[r2SCAN+rVV10 shifted to the HSE06 gap] CaAg2SiTe4 (I-42m): calculated absorption edge offset above Eg = 0.22 eV, lowest photon energy with direct absorption coefficient α_dir ≥ 10 μm⁻¹ = 2.48 eV, absorption coefficient at 589 nm from direct transitions = 0.72 per μm, ideal solar cell efficiency for a 0.5 μm thick absorber with direct absorption only = 18.3 %
[r2SCAN shifted to the HSE06 gap] EuSbO2Br (#63): calculated absorption edge offset above Eg = 0.08 eV, lowest photon energy with direct absorption coefficient α_dir ≥ 10 μm⁻¹ = 3.33 eV, absorption coefficient at 589 nm from direct transitions = 0.00 per μm, ideal solar cell efficiency for a 0.5 μm thick absorber with direct absorption only = 14.2 %